Computed values

D1a MoNi4 | PET-OMat-S (machine-learned potential) | cell volume (Z = 2) 116.2 Å³
tetragonal Zr2As (I4/mmm, #139) | r2SCAN+rVV10 | unit cell volume (Z = 4) 234.5 Å³ | volume per atom 19.54 Å³
CaCd2Sb2 (P-3m1) | BEEF-vdW | unit-cell volume 151.4 Å³ | number of atoms in the cell 5
SnHgS2 (P-4m2) | PBEsol | unit cell volume (Z = 1) 116.5 Å³
monoclinic Ga2AlP3 (Cc, #9) | PBEsol+D3 | cell volume 487.2 Å³ | number of formula units Z 4
Fe7Al2 (P-3m1) | HSE06 (remark: doubtful) | cell volume 114.4 Å³ | number of formula units Z 1
NbCrN (P4/nmm) | AM05 | conventional cell volume (6 atoms) 65.93 Å³ | volume per atom 10.99 Å³
cubic Zr6PtGa (Pm-3, #200) | r2SCAN | volume of the conventional unit cell (8 atoms) 163.0 Å³
tetragonal BaO2 (I4/mmm) | PBE+D3 | unit cell volume (Z = 2) 103.9 Å³
tetragonal MgTiSe3 (P4mm, #99) | r2SCAN+D3(BJ) | unit cell volume 142.6 Å³ | number of formula units Z 1
monoclinic RbK3Zn2As2H2 (Pm, #6) | LDA | unit cell volume 243.4 Å³ | number of formula units Z 1
LaP (P63/mmc) | HSEsol | conventional cell volume 653.3 Å³ | number of formula units Z 12 | volume per atom 27.22 Å³
tetragonal La2Mn2O3S2 (I4/mmm, #139) | r2SCAN | volume of the unit cell (18 atoms) 304.0 Å³ | volume per atom 16.89 Å³
NaTl-type NaIn | r2SCAN | volume of the conventional unit cell (Z = 8) 393.4 Å³
hexagonal TaSiC2 (P6_3mc, #186) | MACE-MPA-0 (machine-learned potential) | unit-cell volume (8 atoms) 99.80 Å³ | volume per atom 12.47 Å³
tetragonal Hg2ZnSeTe2 (I-4m2, #119) | Stillinger-Weber (force field) | unit-cell volume 359.8 Å³ | number of atoms in the cell 12